Calculated properties

r2SCAN+U run on KMnSn₃O₈ [Cm] finished: net magnetization = 0.27 T
r²SCAN run on Y₈IrCu₂ [C2/m] finished: net magnetization = 0.027 T, spin polarization P at the Fermi energy = 8 %